| Formula | Symmetry | Case | Functional | Result |
|---|---|---|---|---|
| lithium niobate-type zinc metagermanate | - | - | DFT (PBEsol) | ΔHf -1.62 eV/atom |
| orthorhombic silver tricyanomethanide | Ima2 | ultrathin sheet, 2 ML | PET-OMat-S+D3(BJ) (machine-learned potential) | cleavage energy 0.24 J m-2 |
| tetragonal CuBaSeF | P4/nmm | - | DFT (r2SCAN) | ΔHf -2.25 eV/atom |
| hexagonal Zn2FeTi6 | P-62m | - | DFT (r2SCAN) | d ln M/d ln V 8.62; bulk modulus −V(∂P/∂V) 108 GPa |
| monoclinic Cu5Ge | C2/m | - | DFT (r2SCAN) | density of states at the Fermi energy 0.28 per eV per atom |
| SnSi3O6 | R3 | on the lattice of SnGe3O6 | rev-vdW-DF2 | bulk modulus B0 28 GPa |
| FeSi | Pm-3m | -1% biaxial strain in the (111) plane | DFT (PBEsol) | average DOS within approximately ±0.2 eV of the Fermi level 0.340 states/eV per atom; E_strain 2.451 meV/atom; half-trace of the in-plane stress tensor (compression negative) -3.990 GPa |
| trigonal VAmLiF6 | P-31c | - | r2SCAN+U | absolute value of the spin moment μS at the Am site (SOC included) 5.49 μ_B; absolute value of the spin moment μS at the V site (SOC included) 2.09 μ_B; spin contribution to the total magnetic moment with SOC 8.85 μB per formula unit |